Simulation summary

We ran r2SCAN+U, by a search for non-collinear orders on Re₂Cu₃O₁₀ (space group R3̄m) and found that its total magnetization from a noncollinear calculation is 1.00 μB per formula unit.